Simulation summary

Calculations on face-centered cubic Nb with ADP (force field) yield a conventional cell volume (4 atoms) of 69.18 Å³.
Calculations on Ti3ZrO8 (P-42m) with PBEsol yield a conventional cell volume of 120.0 Å³ and a number of atoms in the cell of 12.